{"formula": "ytterbium arsenate", "sg": "I4_1/amd, no. 141", "case": "uniaxially strained by +3% along [001]", "xc": "MS2", "remark": "4f levels left out", "calculated band-gap energy [eV]": 4.2}